DFT results

Crystal  Symmetry  Functional  Unit cell volume (24 atoms) [Å³]
GeCO<sub>4</sub>  #9  PBE  303.1